DFT results

[LAK] CaScCu2Al2 [P-3m1]: unit cell volume (6 atoms) = 118.0 Å³
[vdW-DF3-opt2] KCa2TaO5 [Immm]: unit cell volume = 258.5 Å³, number of formula units Z = 2